Calculated properties

Zr4Rh3Cu (Pmmm); DFT (r2SCAN); electronic density of states at the Fermi level N(EF) 0.74 per eV per atom
TmTiO3Cl (C2/m); DFT (r2SCAN); number of electrons in occupied 3p states per Cl atom 5.4; barycentre of the filled part of the Cl 3p band referenced to the valence band edge Ev -1.57 eV
Gd1 O6 Pt1 Sb1 (P312); DFT (r2SCAN); net magnetization 0.78 μB/atom
Ca1 Pt5 Sb1 (R-3); DFT (r2SCAN); volume 18.3 Å3/atom
Hf1 Mn2 Se6 (C2/m); r²SCAN+rVV10; Se a-axis RMS displacement at 298 K 0.104 Å; rms vibrational amplitude of Se in the b direction at 298 K 0.090 Å; Se c-axis RMS displacement at 298 K 0.101 Å
La2 O6 Pt1 Zn1 (P21/c), hole transport; r²SCAN with spin–orbit coupling; thermoelectric power (TEP) at 900 K with doping of 1e+18 per cubic centimetre 745 μV K⁻¹; thermoelectric power (TEP) at 900 K with doping of 1e+19 per cubic centimetre 547 μV K⁻¹; thermoelectric power (TEP) at 900 K with doping of 1e+20 per cubic centimetre 349 μV K⁻¹; thermoelectric power (TEP) at 900 K with doping of 1e+21 per cubic centimetre 157 μV K⁻¹
Ga3 In1 S2 Te2 (P3m1), at 3 GPa; rVV10; volume 25.9 Å3/atom
C5H3N2S2 (P21); r²SCAN+rVV10; Pugh's ductility index (B/G) 2.26; longitudinal elastic wave velocity (vl) 3.55 km s⁻¹; vt 1.87 km s⁻¹; vm 2.09 km s⁻¹; θ_Debye 275 K; κL,min 0.79 W/m·K
MgPd2PtO6 (Cmmm), Sm on Pd's site; r²SCAN with HSE06 band edges (remark: 4f levels left out); (0/−) charge transition level above the VBM 0.01 eV; (0/−) charge transition level below the CBM 0.48 eV
C2 Cr2 Nb1 (R-3m), -0.75% uniaxial strain along [1-100]; SevenNet-l3i5 (machine-learned potential); lowest ω_opt(Γ) (< 0 if imaginary) 143.5 cm-1
wurtzite AlN, complex formed by a silicon dopant on an aluminum site and a zirconium dopant on an aluminum site; hybrid DFT (HSE06) (remark: the host may rearrange around Si_Al–Zr_Al(-2)); binding energy for Si_Al^{-} + Zr_Al^{-} ⇌ (Si_Al-Zr_Al)^{2-} (energy released on pairing) 1.48 eV
WMnNi6 (P4/mmm); DFT (r2SCAN); plasma energy ħω_p 2.11 eV; Fermi-surface rms average of vF 2.51 ×10⁵ m/s; λ × ρ0 37.8 ×10⁻¹⁶ Ω m²; plasma frequency along the direction where it is lowest 1.59 eV; max. plasma freq. 2.32 eV; resistivity × MFP along the best axis 29.6 ×10⁻¹⁶ Ω m²
Ge4 Si5 Sn1 (Imm2); SCAN (remark: doubtful: it includes the strain energy of another functional's geometry); ΔHf 0.08 eV atom⁻¹
Mg2CdZnO4 (I-42m); DFT (PBEsol); lowest ω_opt(Γ) (< 0 if imaginary) 123.9 cm-1; one-third of the trace of the high-frequency dielectric tensor 4.196; orientationally averaged refractive index in the long-wavelength limit 2.049
YS on 6H-SiC(000-1); r²SCAN with HSE06 band edges (remark: this method failed its lab check); n-type Schottky barrier height 2.74 eV; p-type Schottky barrier height 0.17 eV
LaPdSiN (P4/nmm); PET-OMat-S (machine-learned potential); lowest ω_opt(Γ) (< 0 if imaginary) 96.59 cm-1
InGaZnO4, H migration by the interstitial mechanism, ordered crystalline, charge +1; CCSD(T) embedded in RPA+ (remark: this method missed its lab check); migration barrier along [0 1 0] 0.43 eV
Cu1 Mg1 P4 Sn2 (I-4); DFT (r2SCAN); ΔHf -0.19 eV atom⁻¹
Ag2 Ca6 Rh1 (P-62m); DFT (r2SCAN); optical absorption per unit volume of a small spherical particle in water between 400 and 700 nm 39 μm²/μm³; optical absorption per unit volume of a small spherical particle in water between 700 and 1350 nm 5.8 μm²/μm³
Cl2 Hg2 O2 Sr1 (P21/c), mercury-on-strontium antisite defect; r²SCAN with HSE06 band edges; number of singly occupied orbitals in the +1 charge state 1; number of singly occupied orbitals in the 0 charge state 0.00
Rb2Mg3GeAs4 (C222); r²SCAN+rVV10 shifted to the HSE06 gap; RI (long-wavelength limit) 2.73; optical permittivity ε_opt 7.43; optical constant n at 589 nm 2.74; Δn(λ → ∞) 0.108; birefringence Δn at 589 nm 0.272; photon energy at which the direct absorption coefficient reaches 1 μm⁻¹ 1.53 eV
P63/mmc MnBi(10-10) on I4/mmm Ba2ZnN2(001), fit 2; r²SCAN+rVV10; minimum atom–atom distance between film and substrate 3.59 Å; interfacial dipole 2.50 eV
Li1 S1 (P63/mmc); hybrid DFT (HSE06); me* 0.54 m_e
Cs2 In1 Sc1 Te4 (C2); PET-OMat-S (machine-learned potential); volume 46.4 Å3/atom
SrAg2S2 (P-3m1); DFT (r2SCAN) (remark: without LO-TO splitting); maximum zone-center phonon frequency (no LO-TO splitting) 259 cm-1
Cu2 Ru1 Zn5 (I4/mmm); DFT (r2SCAN); zz component of the Ru electric-field-gradient tensor in its principal axis system 1.09 ×10²¹ V/m²; asymmetry parameter η of the Ru EFG tensor 0.00; unsigned quadrupole coupling constant (QCC) of Ru 12.2 MHz; highest-frequency Ru NQR line 3.65 MHz; zz component of the Cu electric-field-gradient tensor in its principal axis system 1.34 ×10²¹ V/m²; asymmetry parameter η of the Cu EFG tensor 0.00
Pu2 Sc1 Se6 Tl3 (C2/m); r²SCAN+rVV10 shifted to the HSE06 gap; refractive index at 589 nm at 28° to the c axis 2.97; refractive index for 589 nm light polarised at an angle of 10° to the a-axis 3.10; refractive index along the b axis at 589 nm 3.23
Cs2 H2 O7 P2 (C2/c); DFT (r2SCAN); cv at 298 K 0.447 kJ/(kg K)
amorphous Ba2La2O5 on GaN; r²SCAN with hybrid band edges (remark: a learned potential made the glass); valence band offset (barrier for holes from the semiconductor into the insulator) -0.126 eV
TiMo2C2 (P-3m1); DFT (PBEsol); modulus of elasticity in shear 148 GPa; E-modulus 380 GPa
Ce1 F1 Te1 (P63/mmc); TM; net magnetization 0.33 μB/atom
CsCrSe2 (R-3m); DFT (PBEsol); ΔHf -0.75 eV atom⁻¹